With r2SCAN+rVV10, we obtain for TlDyS2 in R-3m a conventional cell volume (hexagonal axes, 12 atoms) of 307.4 Å³ and a volume per atom of 25.62 Å³.
With SOGGA11, we obtain for NiCuAl2 in P-6m2 a cell volume of 55.10 Å³ and a number of formula units Z of 1.
With LDA, we obtain for coloradoite (mercury(II) telluride) a cell volume of 268.6 Å³, a number of formula units Z of 4 and a volume per atom of 33.58 Å³.
Calculations on ordered ZnS0.25Se0.25Te0.5 in P2/m with MACE-MPA-0 (machine-learned potential) yield a unit cell volume of 166.3 Å³ and a number of atoms in the cell of 8.